We ran MACE-MPA-0 (machine-learned potential) on USn (space group Pm-3m) and found that its volume of the unit cell is 52.00 Å³ and its number of formula units Z is 1. We ran DFT-r2SCAN on Sc₂SnN (space group Immm, orthorhombic) and found that its volume of the conventional unit cell is 159.3 Å³ and its number of atoms in the cell is 8. We ran DFT-PBEsol on LaCo₂Zn₂ (space group I4/mmm, tetragonal) and found that its conventional cell volume (Z = 2) is 162.4 Å³. We ran r2SCAN+U on CeCrBO5 (space group C2/c) and found that its unit cell volume (32 atoms) is 330.2 Å³. When Sc₄Ir₂Rh (space group R3̄m, rhombohedral) is calculated with PET-OMAD-S (machine-learned potential), the conventional cell volume (hexagonal axes, 21 atoms) is 381.8 Å³. When AcSiSe3 (space group P21/c) is calculated with r2SCAN+rVV10, the unit cell volume (20 atoms) is 550.2 Å³ and the volume per atom is 27.51 Å³. We ran DFT-PBE on GeSi5N8 (space group R-3m) and found that its volume of the conventional unit cell (hexagonal axes) is 366.6 Å³, its number of atoms in the cell is 42 and its volume per atom is 8.729 Å³. When CaPd₃B (space group Pm3̄m, cubic) is calculated with DFT-r2SCAN, the cell volume is 77.95 Å³, the number of atoms in the cell is 5 and the volume per atom is 15.59 Å³. When ScNiAsH (space group P4/nmm, tetragonal) is calculated with DFT-r2SCAN, the volume of the unit cell is 97.28 Å³ and the number of formula units Z is 2. When Ca₂RuZnO₆ (space group I4/m, tetragonal) is calculated with DFT-PBEsol, the unit cell volume is 225.8 Å³ and the number of atoms in the cell is 20. When MgNi₁₂Al₃ (space group P4/mmm, tetragonal) is calculated with DFT-r2SCAN, the unit cell volume (Z = 1) is 178.4 Å³. We ran r2SCAN+rVV10 on Cs₃Ge₂Cl₉ (space group P3m1, trigonal) and found that its conventional cell volume is 411.2 Å³, its number of formula units Z is 1 and its volume per atom is 29.37 Å³. We ran r2SCAN+rVV10 on LiPdIn₂ (space group Fm3̄m, cubic) and found that its conventional cell volume (Z = 4) is 277.0 Å³ and its volume per atom is 17.31 Å³. When Ti₇Te (space group Fm3̄m, cubic) is calculated with DFT-r2SCAN, the volume of the unit cell is 557.8 Å³ and the number of formula units Z is 4. When BaHg2As2 (space group I4/mmm) is calculated with WC, the cell volume (10 atoms) is 249.9 Å³. We ran PET-OMAD-S (machine-learned potential) on Si₄C₃Ge (space group I4̄2m, tetragonal) and found that its unit cell volume is 200.0 Å³ and its number of atoms in the cell is 16. We ran DFT-PBE on CrZrF₆ (space group Fm3̄m, cubic) and found that its unit cell volume is 561.5 Å³, its number of formula units Z is 4 and its volume per atom is 17.55 Å³. We ran DFT-r2SCAN on Li4AgPu3S8 (space group R-3m) and found that its volume of the unit cell (hexagonal axes) is 978.2 Å³ and its number of atoms in the cell is 48. When CoCuSn2 (space group P-3m1) is calculated with r2SCAN+rVV10, the cell volume V (4 atoms) is 69.39 Å³. When Hf4AgPd3Cu4 (space group I4mm) is calculated with DFT-HSE06, the cell volume (24 atoms) is 391.1 Å³ and the volume per atom is 16.29 Å³. We ran PET-OMAD-S (machine-learned potential) on wadsleyite (Mg₂SiO₄) and found that its unit cell volume is 542.5 Å³, its number of atoms in the cell is 56 and its volume per atom is 9.688 Å³. When Sn₅Hg₂Se₃Te₄ (space group Imm2, orthorhombic) is calculated with PET-OMAD-S (machine-learned potential), the volume of the unit cell is 780.3 Å³ and the number of formula units Z is 2. We ran LAK on CaCl2-type CaBr₂ (space group Pnnm, orthorhombic) and found that its volume of the unit cell (Z = 2) is 197.8 Å³. When Cs2SiSeS2 (space group C2/m) is calculated with r2SCAN+rVV10, the unit cell volume is 818.2 Å³, the number of formula units Z is 4 and the volume per atom is 34.09 Å³. We ran SCAN on CrF₃ (space group R3̄c, rhombohedral) and found that its unit cell volume (hexagonal axes) is 277.0 Å³ and its number of atoms in the cell is 24. We ran DFT-r2SCAN on BaNbF₆ (space group C2/m, monoclinic) and found that its volume of the conventional unit cell is 243.2 Å³ and its number of atoms in the cell is 16. We ran r2SCAN+rVV10 on HfCu₂As₂ (space group P3̄m1, trigonal) and found that its volume of the unit cell (Z = 1) is 83.70 Å³ and its volume per atom is 16.74 Å³. We ran DFT-r2SCAN on CoTi7N8 (space group Fm-3m) and found that its unit-cell volume (Z = 4) is 604.2 Å³. When Hg₃TeF₆ (space group P1, triclinic) is calculated with rev-vdW-DF2, the cell volume is 201.7 Å³, the number of atoms in the cell is 10 and the volume per atom is 20.17 Å³. When MoAl₂ (space group I4/mmm, tetragonal) is calculated with PET-OMat-S (machine-learned potential), the unit cell volume (6 atoms) is 92.46 Å³. We ran PET-OMAD-S (machine-learned potential) on Hf₂CN (space group R3̄m, rhombohedral) and found that its volume of the unit cell (hexagonal axes, Z = 3) is 141.8 Å³ and its volume per atom is 11.81 Å³. When SiGe (space group R3̄m, rhombohedral) is calculated with SCAN, the volume of the unit cell (hexagonal axes) is 256.1 Å³ and the number of formula units Z is 6.